First-principles data

## double perovskite Cs2F6NaY, electron carriers
r2SCAN+SOC results
Seebeck coefficient S at T = 300 K and doping concentration 1e+18 cm⁻³: -394 μV/K
Seebeck coefficient S at T = 300 K and doping concentration 1e+19 cm⁻³: -204 μV/K
Seebeck coefficient S at T = 300 K and doping concentration 1e+20 cm⁻³: -64 μV/K